First-principles data

Al₃Sb₂Se in Immm, no. 71 | DFT-PBEsol | volume of the conventional unit cell 261.5 Å³ | number of atoms in the cell 12
FePtNi₂ in C2/m, no. 12 | MACE-MPA-0 (machine-learned potential) | volume of the unit cell 100.5 Å³ | number of atoms in the cell 8
ZnSb₂Te in R3m, no. 160 | r2SCAN+D3(BJ) | unit cell volume (hexagonal axes, 12 atoms) 371.9 Å³
YGe₂ in Fddd, no. 70 | DFT (r2SCAN) | unit cell volume (24 atoms) 520.4 Å³
HfScTi2P2 in P4mm | GAM | cell volume 93.60 Å³ | number of formula units Z 1
ZnIn4 in I4/mmm | DFT (r2SCAN) | cell volume V 239.0 Å³ | number of atoms in the cell 10
Ag₂CrO₂ in P3̄m1, no. 164 | DFT-PBEsol | unit-cell volume 63.50 Å³ | number of formula units Z 1
LiCuO in I4/mmm, no. 139 | DFT (r2SCAN) | unit cell volume (24 atoms) 271.4 Å³
boron phosphide in P6₃/mmc, no. 194 | GFN1-xTB (tight binding) | volume of the unit cell 67.93 Å³ | number of formula units Z 2
Ta₇Co₆ in R3̄m, no. 166 | DFT (r2SCAN) | unit cell volume (hexagonal axes, Z = 3) 548.0 Å³
barium iron molybdate in I4/mmm, no. 139 | SevenNet-0 (machine-learned potential) | cell volume 281.8 Å³ | number of atoms in the cell 20
ScAlGe in Cmcm | DFT-PBEsol | unit cell volume 210.7 Å³ | number of formula units Z 4
Mg2ZnTe3 in Cc | hybrid DFT (HSE06) | cell volume (24 atoms) 771.1 Å³
La₃Th₉Sb₁₃Te₃ in R3, no. 146 | r2SCAN+rVV10 | unit cell volume (hexagonal axes, 84 atoms) 2559 Å³ | volume per atom 30.46 Å³
MgSnTe₂ in R3̄m, no. 166 | DFT-PBEsol | cell volume (hexagonal axes) 686.4 Å³ | number of formula units Z 6
Cu3In in Immm | PET-OMat-S (machine-learned potential) | conventional cell volume (Z = 2) 113.9 Å³
Na₂Rh₂US₆ in C2/m, no. 12 | DFT (r2SCAN) | volume of the unit cell 451.7 Å³ | number of formula units Z 2
InCu7O4 in P2/m | DFT-PBEsol | unit cell volume (12 atoms) 165.9 Å³ | volume per atom 13.82 Å³
Y₆Co₂Bi in Immm, no. 71 | r2SCAN+rVV10 | volume of the conventional unit cell 936.7 Å³ | number of atoms in the cell 36
Ti₃Nb₂Ru₅ in P2/m, no. 10 | DFT-PBEsol | unit cell volume 146.5 Å³ | number of formula units Z 1 | volume per atom 14.65 Å³
CuBiIn₄ in P4/mmm, no. 123 | DFT-PBEsol | unit cell volume (Z = 1) 154.4 Å³
SnGe₂ in P3m1, no. 156 | DFT (r2SCAN) | cell volume V 161.1 Å³ | number of atoms in the cell 6 | volume per atom 26.85 Å³
wurtzite magnesium selenide | DFT-PBEsol | cell volume (Z = 2) 104.6 Å³
Fe₄AlGe in F4̄3m, no. 216 | DFT (r2SCAN) | conventional cell volume (Z = 4) 319.4 Å³ | volume per atom 13.31 Å³